DFT results

| Formula | Symmetry | Method | Result | measured |
|---|---|---|---|---|
| Rb3CePu2Te6 | No. 12 | r²SCAN+rVV10 | maximum spin moment within an atomic sphere 4.98 Bohr magnetons | - |
| K2CoSiO4 | No. 29 | r²SCAN+U | maximum spin moment within an atomic sphere 2.49 Bohr magnetons; average spin splitting within 1 eV below the valence band maximum 0.001 eV; average spin splitting in the lowest 1 eV of unoccupied states 0.001 eV | - |
| U4P3Se | No. 47 | DFT-r2SCAN | maximum spin moment within an atomic sphere 2.33 Bohr magnetons | - |
| Tl2MnSnTe4 | No. 121 | r²SCAN+rVV10 | maximum spin moment within an atomic sphere 4.39 Bohr magnetons | - |
| Mo2Co3Rh3 | No. 187 | DFT-r2SCAN | maximum spin moment within an atomic sphere 1.70 Bohr magnetons | - |
| MnIr4Ga3 | No. 47 | DFT-r2SCAN | maximum spin moment within an atomic sphere 3.89 Bohr magnetons | - |
| chromium(II) phosphide (Cr3P2) | No. 62 | DFT-r2SCAN | maximum spin moment within an atomic sphere 2.91 Bohr magnetons; total energy of the lowest non-AM ordering minus that of the lowest AM ordering -83 meV per magnetic atom | - |
| EuFe2Br8 | C2/m | r²SCAN+U+rVV10 | maximum spin moment within an atomic sphere 6.67 Bohr magnetons | - |
| Sr2MnSnCl8 | P2/m | r²SCAN+U+rVV10 | maximum spin moment within an atomic sphere 4.52 Bohr magnetons | - |
| CaV4O9 | No. 85 | r²SCAN+U | maximum spin moment within an atomic sphere 0.70 Bohr magnetons; total energy of the lowest non-AM ordering minus that of the lowest AM ordering -0.5 meV per magnetic atom | - |
| ScFe4Sb12 | Im-3 | DFT-r2SCAN | maximum spin moment within an atomic sphere 1.39 Bohr magnetons; total energy of the lowest non-AM ordering minus that of the lowest AM ordering -7.4 meV per magnetic atom | - |
| RbIrF6 | R-3m | DFT-r2SCAN | maximum spin moment within an atomic sphere 0.91 Bohr magnetons | - |
| Mn5Co2 | R-3m | DFT-r2SCAN | maximum spin moment within an atomic sphere 3.48 Bohr magnetons | - |
| Cr2As | No. 129 | DFT-r2SCAN | maximum spin moment within an atomic sphere 3.34 Bohr magnetons | ordered moment 0.4 μB (Cu2Sb type, for Cr, M(I) site) |
| VGa | P4/mmm | DFT-r2SCAN | maximum spin moment within an atomic sphere 1.75 Bohr magnetons | - |
| Mn3FeRh4 | No. 47 | DFT-r2SCAN | maximum spin moment within an atomic sphere 3.92 Bohr magnetons | - |
| Cu2InF8 | No. 12 | DFT-r2SCAN | maximum spin moment within an atomic sphere 1.02 Bohr magnetons | - |
| Tl3CdFe2F9 | No. 5 | r²SCAN+U | maximum spin moment within an atomic sphere 3.45 Bohr magnetons; average spin splitting within 1 eV below the valence band maximum 0.006 eV; average spin splitting in the lowest 1 eV of unoccupied states 0.064 eV; total energy of the lowest non-AM ordering minus that of the lowest AM ordering 1.1 meV per magnetic atom | - |
| Mg2Al3CrS8 | No. 166 | DFT-r2SCAN | maximum spin moment within an atomic sphere 2.77 Bohr magnetons | - |
| SrCoF6 | No. 12 | r²SCAN+U | maximum spin moment within an atomic sphere 0.89 Bohr magnetons | - |
| LiAm3TaO6 | R-3c | DFT-r2SCAN | maximum spin moment within an atomic sphere 5.96 Bohr magnetons; total energy of the lowest non-AM ordering minus that of the lowest AM ordering -12 meV per magnetic atom | - |
| V2Rh3Cu | No. 65 | DFT-r2SCAN | maximum spin moment within an atomic sphere 1.05 Bohr magnetons | - |
| MnAu4Ga | No. 2 | DFT-r2SCAN | maximum spin moment within an atomic sphere 4.22 Bohr magnetons | - |
| Cr2NiIr | P4/mmm | DFT-r2SCAN | maximum spin moment within an atomic sphere 2.51 Bohr magnetons; average spin splitting within 1 eV below the valence band maximum 0.171 eV; average spin splitting in the lowest 1 eV of unoccupied states 0.18 eV; largest transport spin polarization 30 %; total energy of the lowest non-AM ordering minus that of the lowest AM ordering 145 meV per magnetic atom | - |